According to DFT-r2SCAN, hexagonal Ba2Si6Sr (space group #191) has a principal component of the electric field gradient at the barium site of -2.59 ×10²¹ V/m², a (V_xx − V_yy)/V_zz at the Ba site of 0.00, a Ba NQCC (absolute value) of 14.8 MHz, a highest zero-field quadrupole resonance frequency of the Ba nuclei of 7.40 MHz, a principal component of the electric field gradient at the strontium site of -1.53 ×10²¹ V/m² and a (V_xx − V_yy)/V_zz at the Sr site of 0.00. According to r2SCAN+rVV10, trigonal MoS4Se2W2 (space group #156) has a principal component of the electric field gradient at the molybdenum site of -5.43 ×10²¹ V/m², a (V_xx − V_yy)/V_zz at the Mo site of 0.00, a Mo NQCC (absolute value) of 2.89 MHz and a highest zero-field quadrupole resonance frequency of the Mo nuclei of 0.866 MHz. According to DFT-r2SCAN, CrNi12Ga3 (space group P4/mmm) has a principal component of the electric field gradient at the chromium site of 1.05 ×10²¹ V/m², a (V_xx − V_yy)/V_zz at the Cr site of 0.00, a Cr NQCC (absolute value) of 3.82 MHz and a highest zero-field quadrupole resonance frequency of the Cr nuclei of 1.91 MHz. At the DFT-r2SCAN level, hexagonal SbSc2Se (space group #187) shows a principal component of the electric field gradient at the scandium site of -2.38 ×10²¹ V/m², a (V_xx − V_yy)/V_zz at the Sc site of 0.00, a Sc NQCC (absolute value) of 12.7 MHz, a highest zero-field quadrupole resonance frequency of the Sc nuclei of 2.72 MHz, a principal component of the electric field gradient at the antimony site of 0.87 ×10²¹ V/m² and a (V_xx − V_yy)/V_zz at the Sb site of 0.00. According to r2SCAN+rVV10, orthorhombic ordered Sn0.5Ge0.5Te (space group #62) has a principal component of the electric field gradient at the tin site of -8.87 ×10²¹ V/m², a (V_xx − V_yy)/V_zz at the Sn site of 0.82, a principal component of the electric field gradient at the germanium site of -3.15 ×10²¹ V/m², a (V_xx − V_yy)/V_zz at the Ge site of 0.31, a Ge NQCC (absolute value) of 14.9 MHz and a highest zero-field quadrupole resonance frequency of the Ge nuclei of 2.47 MHz. At the DFT-r2SCAN level, orthorhombic B2InZr2 (space group #65) shows a principal component of the electric field gradient at the zirconium site of 4.73 ×10²¹ V/m², a (V_xx − V_yy)/V_zz at the Zr site of 0.50, a Zr NQCC (absolute value) of 20.1 MHz, a highest zero-field quadrupole resonance frequency of the Zr nuclei of 5.78 MHz, a principal component of the electric field gradient at the indium site of -4.38 ×10²¹ V/m² and a (V_xx − V_yy)/V_zz at the In site of 0.43. According to DFT-r2SCAN, orthorhombic Mn2Rh3Sn (space group #65) has a principal component of the electric field gradient at the tin site of 2.55 ×10²¹ V/m² and a (V_xx − V_yy)/V_zz at the Sn site of 0.98. At the r2SCAN+rVV10 level, cubic As2SeSr4 (space group #227) shows a principal component of the electric field gradient at the strontium site of -3.46 ×10²¹ V/m², a (V_xx − V_yy)/V_zz at the Sr site of 0.00, a Sr NQCC (absolute value) of 25.5 MHz, a highest zero-field quadrupole resonance frequency of the Sr nuclei of 4.25 MHz, a principal component of the electric field gradient at the arsenic site of -6.58 ×10²¹ V/m² and a (V_xx − V_yy)/V_zz at the As site of 0.00. At the DFT-r2SCAN level, cubic GaSbTa6 (space group #200) shows a principal component of the electric field gradient at the tantalum site of -6.13 ×10²¹ V/m², a (V_xx − V_yy)/V_zz at the Ta site of 0.52, a Ta NQCC (absolute value) of 470 MHz, a highest zero-field quadrupole resonance frequency of the Ta nuclei of 97.8 MHz, a principal component of the electric field gradient at the gallium site of 0.00 ×10²¹ V/m² and a principal component of the electric field gradient at the antimony site of 0.00 ×10²¹ V/m². According to DFT-r2SCAN, CaSc5In3 (space group P63/mcm) has a principal component of the electric field gradient at the calcium site of 0.15 ×10²¹ V/m², a (V_xx − V_yy)/V_zz at the Ca site of 0.00, a Ca NQCC (absolute value) of 0.147 MHz, a highest zero-field quadrupole resonance frequency of the Ca nuclei of 0.032 MHz, a principal component of the electric field gradient at the indium site of -4.38 ×10²¹ V/m² and a (V_xx − V_yy)/V_zz at the In site of 0.98. According to r2SCAN+U, monoclinic Bi3FeO7 (space group #4) has a principal component of the electric field gradient at the iron site of -5.04 ×10²¹ V/m² and a (V_xx − V_yy)/V_zz at the Fe site of 0.95. According to DFT-r2SCAN, monoclinic Nb2VW8 (space group #12) has a principal component of the electric field gradient at the niobium site of 2.54 ×10²¹ V/m², a (V_xx − V_yy)/V_zz at the Nb site of 0.71, a Nb NQCC (absolute value) of 19.7 MHz, a highest zero-field quadrupole resonance frequency of the Nb nuclei of 3.14 MHz, a principal component of the electric field gradient at the vanadium site of -0.47 ×10²¹ V/m² and a (V_xx − V_yy)/V_zz at the V site of 0.04. At the DFT-r2SCAN level, orthorhombic AsS4Y5 (space group #71) shows a principal component of the electric field gradient at the arsenic site of 0.94 ×10²¹ V/m², a (V_xx − V_yy)/V_zz at the As site of 0.11, an As NQCC (absolute value) of 7.10 MHz and a highest zero-field quadrupole resonance frequency of the As nuclei of 3.56 MHz. At the DFT-r2SCAN level, monoclinic FrH2N (space group #11) shows a principal component of the electric field gradient at the hydrogen site of 3.82 ×10²¹ V/m², a (V_xx − V_yy)/V_zz at the H site of 0.12, a H NQCC (absolute value) of 0.264 MHz and a highest zero-field quadrupole resonance frequency of the H nuclei of 0.206 MHz. At the DFT-r2SCAN level, tetragonal B2Fe5P (space group #140) shows a principal component of the electric field gradient at the boron site of -0.08 ×10²¹ V/m², a (V_xx − V_yy)/V_zz at the B site of 0.91, a B NQCC (absolute value) of 0.082 MHz, a highest zero-field quadrupole resonance frequency of the B nuclei of 0.046 MHz, a principal component of the electric field gradient at the phosphorus site of 2.65 ×10²¹ V/m² and a (V_xx − V_yy)/V_zz at the P site of 0.00. At the DFT-r2SCAN level, tetragonal CrMnNbTa (space group #99) shows a principal component of the electric field gradient at the manganese site of -1.09 ×10²¹ V/m², a (V_xx − V_yy)/V_zz at the Mn site of 0.00, a Mn NQCC (absolute value) of 8.68 MHz and a highest zero-field quadrupole resonance frequency of the Mn nuclei of 2.60 MHz. At the DFT-r2SCAN level, orthorhombic AgAuLa4N (space group #63) shows a principal component of the electric field gradient at the silver site of 15.3 ×10²¹ V/m², a (V_xx − V_yy)/V_zz at the Ag site of 0.02, a principal component of the electric field gradient at the nitrogen site of 1.92 ×10²¹ V/m², a (V_xx − V_yy)/V_zz at the N site of 0.02, a N NQCC (absolute value) of 0.950 MHz and a highest zero-field quadrupole resonance frequency of the N nuclei of 0.716 MHz. According to DFT-r2SCAN, K2PtNpO6 (space group I4/mmm) has a principal component of the electric field gradient at the potassium site of -0.02 ×10²¹ V/m². At the r2SCAN+U level, Fe2V2O7 (space group C2/m) shows a principal component of the electric field gradient at the iron site of 18.4 ×10²¹ V/m², a (V_xx − V_yy)/V_zz at the Fe site of 0.24, a principal component of the electric field gradient at the vanadium site of 6.91 ×10²¹ V/m², a (V_xx − V_yy)/V_zz at the V site of 0.26, a V NQCC (absolute value) of 8.69 MHz and a highest zero-field quadrupole resonance frequency of the V nuclei of 1.85 MHz. According to r2SCAN+rVV10, rhombohedral Rb3Te8Y3Zr (space group #166) has a principal component of the electric field gradient at the zirconium site of -0.73 ×10²¹ V/m², a (V_xx − V_yy)/V_zz at the Zr site of 0.00, a Zr NQCC (absolute value) of 3.09 MHz and a highest zero-field quadrupole resonance frequency of the Zr nuclei of 0.926 MHz. According to DFT-r2SCAN, monoclinic Ho4N2S3 (space group #12) has a principal component of the electric field gradient at the nitrogen site of -2.01 ×10²¹ V/m², a (V_xx − V_yy)/V_zz at the N site of 0.04, a N NQCC (absolute value) of 0.996 MHz and a highest zero-field quadrupole resonance frequency of the N nuclei of 0.756 MHz. According to DFT-r2SCAN, rhombohedral Au3Ca2Sr2 (space group #166) has a principal component of the electric field gradient at the strontium site of -1.07 ×10²¹ V/m², a (V_xx − V_yy)/V_zz at the Sr site of 0.00, a Sr NQCC (absolute value) of 7.89 MHz, a highest zero-field quadrupole resonance frequency of the Sr nuclei of 1.31 MHz, a principal component of the electric field gradient at the calcium site of 1.25 ×10²¹ V/m² and a (V_xx − V_yy)/V_zz at the Ca site of 0.00. According to DFT-r2SCAN, Ca2CuAu4Si3 (space group P-4m2) has a principal component of the electric field gradient at the calcium site of 0.44 ×10²¹ V/m², a (V_xx − V_yy)/V_zz at the Ca site of 0.42, a Ca NQCC (absolute value) of 0.431 MHz, a highest zero-field quadrupole resonance frequency of the Ca nuclei of 0.091 MHz, a principal component of the electric field gradient at the copper site of 3.00 ×10²¹ V/m² and a (V_xx − V_yy)/V_zz at the Cu site of 0.00. According to DFT-r2SCAN, orthorhombic Ca2Ni2Rh (space group #71) has a principal component of the electric field gradient at the calcium site of -2.81 ×10²¹ V/m², a (V_xx − V_yy)/V_zz at the Ca site of 0.10, a Ca NQCC (absolute value) of 2.77 MHz, a highest zero-field quadrupole resonance frequency of the Ca nuclei of 0.593 MHz, a principal component of the electric field gradient at the nickel site of -2.80 ×10²¹ V/m² and a (V_xx − V_yy)/V_zz at the Ni site of 0.76.